DFT results

Q: What does r²SCAN give for Mg3TiO2(BO3)2 (space group Pmc21, no. 26)?
A: The Pugh's ductility index (B/G) is 2.03, the longitudinal sound velocity v_L is 8.56 km/s, the shear sound velocity is 4.67 km/s, the Debye velocity is 5.21 km/s, the Θ_D is 729 K and the minimal lattice thermal conductivity (k_min) is 2.2 W/m-K.

Q: What does r2SCAN shifted to the HSE06 gap give for Ca3Sn2O7 (space group Cmcm)?
A: The threshold energy for direct absorption of 1 per micrometer is 4.60 eV, the calculated excess of the optical onset over the energy gap is 0.37 eV, the threshold energy for direct absorption of 10 per micrometer is 5.33 eV, the α_dir(589 nm) is 0.00 per μm and the ideal solar cell efficiency η (thickness L = 0.5 μm, direct absorption) is 0.0 %.

Task: estimate the PET-MAD-S 1.6+D3(BJ) (machine-learned potential) result for an isolated sheet of BiSbTe3 (space group Pmn21, no. 31) (2 ML).
Answer: cleaving energy 0.39 J/m^2

Task: estimate the r2SCAN with HSE06 band edges result for a N substitutional on O in Ba2SrO3 (space group Immm, no. 71) (Wyckoff 2d, x = 0.5, y = 0, z = 0.5, most favourable chemical potentials for this defect).
Answer: defect formation energy at mid-gap 1.19 eV